First-principles data

Compound; Space group; Case; Functional; Result; observed
SrSiO3(10-1) (C2/c)/CaO(100) (Fm-3m) heterojunction; -; -; r2SCAN+rVV10 with HSE06 band edges; "ΔEv (SrSiO3 relative to CaO) -1.92 eV; ΔEc (SrSiO3 relative to CaO) -0.78 eV"; -
ordered Pd7In0.5Al0.5; P4/mmm, no. 123; -; DFT-r2SCAN; formation enthalpy -0.28 eV/atom; -
Sr2NiRhO5 (strontium nickel rhodium oxide); Cc, no. 9; -; r2SCAN+U; "a-axis electron effective mass 1.1 m_0; effective electron mass in the b direction 6.0 m_0"; -
Ba2MgBi2 intermetallic; Cmc21, no. 36; C_Bi, site at 0 0.17 0.73, multiplicity 4, Wyckoff letter a; r2SCAN+rVV10 with HSE06 band edges; "acceptor ionization energy (0/1−) 0.47 eV; (0/1−) level's depth below the conduction band minimum 0.48 eV"; -
glassy gallium-germanium-arsenic-selenium-sulfur (10 at.% Ga, 6 at.% Ge, 27 at.% As, 24.5 at.% Se and 32.5 at.% S); -; -; a learned potential; "density (d) 3.729 g cm⁻³; atomic number density ρ0 36.620 atoms/nm³; mean number of nearest neighbours per atom 2.652"; -
BaPd2As2 (barium palladium arsenide); I4/mmm, no. 139; -; DFT-r2SCAN; "percent expansion of the a axis for 1% volume expansion 0.33; percent change in lattice parameter c per 1% change in volume 0.33"; -
Sr3SnH2 (strontium tin hydride); Cmcm, no. 63; -; r2SCAN+rVV10; "m*h,a 0.33 m_0; hole effective mass along [010] 1.5 m_0; mh* along c 4.0 m_0"; -
NbIrSi (niobium iridium silicide); P-62m, no. 189; -; OFR2; DOS within ~0.2 eV of EF 0.773 states/eV per atom; -
K2TlTe2 (potassium thallium telluride); Ibam, no. 72; -; r2SCAN+rVV10; DOS at the Fermi level 0.36 per eV per atom; -
Cu2FeI4 (copper iron iodide); I-42m, no. 121; -; r2SCAN+U+rVV10; separation of the two highest valence bands in the VBM spin channel 0.01 eV; -
La5O2NS4; C2/m, no. 12; Pm_La, 4i Wyckoff site with reduced coordinates (0.08, 0, 0.59); r2SCAN with HSE06 band edges; "zero-phonon line for electron capture in charge state +1 2.08 eV; lattice reorganization energy λ (e⁻ capture, initial q = +1) 0.56 eV; average phonon energy ⟨ħω⟩ for electron trapping at a defect of charge +1 38 meV; lower bound on the Huang–Rhys factor S for electron capture in charge state +1 14.7; classical energy barrier to non-radiative electron capture by the defect in charge state +1 1.03 eV; emission peak energy for radiative electron capture in charge state +1 1.52 eV"; -
Rb2CrCl4 (rubidium chromium chloride); Cmce, no. 64; -; r2SCAN+U+rVV10; Cr magnetic moment 3.46 μ_B; Rb2CrCl4 (K2NiF4 type, I4/mmm): ordered moment 3.8 μB (for Cr, 4.3 K, neutron scattering)